NO3Br in P2_12_12_1, holes / r2SCAN+SOC / highest power factor over relaxation time (300 K) 6.1 ×10¹⁰ W/(m K² s) / highest power factor over relaxation time (600 K) 18 ×10¹⁰ W/(m K² s) / highest power factor over relaxation time (900 K) 24 ×10¹⁰ W/(m K² s)
rock-salt SnTe, holes / r2SCAN+SOC (remark: The undoped crystal's own electrons and holes change the coefficient by 10 μV/K or more up to 10¹⁸ per cm³ at 300 K, up to 10¹⁹ at 600 K and up to 10²⁰ at 900 K, and the second set's often at heavier doping and lower temperature too. Those values hang on the gap, and on giving electrons and holes the same relaxation time. r2SCAN usually makes a gap too narrow. HSE06 gives these bands a gap of 0.06 eV) / highest power factor over relaxation time (300 K) 50 ×10¹⁰ W/(m K² s) / highest power factor over relaxation time (600 K) 110 ×10¹⁰ W/(m K² s) / highest power factor over relaxation time (900 K) 170 ×10¹⁰ W/(m K² s)
cubic Ba2BiTaO6, holes / r2SCAN+SOC / highest power factor over relaxation time (with a coefficient of at least 100 microvolt per K, 600 K) 28 ×10¹⁰ W/(m K² s)
KAg2PS4 in I-42m, holes / r2SCAN+SOC / highest power factor over relaxation time (with a coefficient of at least 100 microvolt per K, 300 K) 3.1 ×10¹⁰ W/(m K² s)
Ba2CaMgAl2F14 in C2/c, holes / r2SCAN+SOC (remark: The holes are so heavy that they may hop rather than move in bands, which the calculation assumes) / highest power factor over relaxation time (300 K) 7.2 ×10¹⁰ W/(m K² s) / highest power factor over relaxation time (600 K) 6.9 ×10¹⁰ W/(m K² s) / highest power factor over relaxation time (900 K) 5.8 ×10¹⁰ W/(m K² s)
Cu3VTeS3 in R3m, electrons / r2SCAN+SOC (remark: The undoped crystal's own electrons and holes change the coefficient by 10 μV/K or more up to 10¹⁸ per cm³ at 600 K and up to 10¹⁹ at 900 K, and the second set's often at heavier doping and lower temperature too. Those values, of which some even have their sign reversed, hang on the gap, and on giving electrons and holes the same relaxation time. r2SCAN usually makes a gap too narrow. HSE06 gives these bands a gap of 1.56 eV) / highest power factor over relaxation time (300 K) 15 ×10¹⁰ W/(m K² s) / highest power factor over relaxation time (600 K) 25 ×10¹⁰ W/(m K² s) / highest power factor over relaxation time (900 K) 30 ×10¹⁰ W/(m K² s)
Bi4V2O11 in Cm, holes / HSE06+SOC / highest power factor over relaxation time (300 K) 5.9 ×10¹⁰ W/(m K² s) / highest power factor over relaxation time (600 K) 12 ×10¹⁰ W/(m K² s) / highest power factor over relaxation time (900 K) 14 ×10¹⁰ W/(m K² s)
NH4LiBeF4 in Pna2_1, electrons / r2SCAN+SOC / highest power factor over relaxation time (300 K) 3.4 ×10¹⁰ W/(m K² s) / highest power factor over relaxation time (600 K) 9.4 ×10¹⁰ W/(m K² s) / highest power factor over relaxation time (900 K) 18 ×10¹⁰ W/(m K² s)
KLi6TaO6 in R-3m, holes / r2SCAN+SOC / highest power factor over relaxation time (with a coefficient of at least 100 microvolt per K, 300 K) 6.3 ×10¹⁰ W/(m K² s)
Zn2TeSe in P3m1, holes / r2SCAN+SOC (remark: The undoped crystal's own electrons and holes change the coefficient by 10 μV/K or more up to 10¹⁸ per cm³ at 900 K, and the second set's often at heavier doping and lower temperature too. Those values hang on the gap, and on giving electrons and holes the same relaxation time. r2SCAN usually makes a gap too narrow. HSE06 gives these bands a gap of 1.21 eV) / highest power factor over relaxation time (300 K) 3.5 ×10¹⁰ W/(m K² s) / highest power factor over relaxation time (600 K) 9.9 ×10¹⁰ W/(m K² s) / highest power factor over relaxation time (900 K) 18 ×10¹⁰ W/(m K² s)
BaSrZn2O2Te2 in P3m1, electrons / r2SCAN+SOC / highest power factor over relaxation time (with a coefficient of at least 100 microvolt per K, 300 K) 2.0 ×10¹⁰ W/(m K² s)
PbSnTe2 in R-3m, holes / HSE06+SOC / highest power factor over relaxation time (with a coefficient of at least 100 microvolt per K, 300 K) 36 ×10¹⁰ W/(m K² s)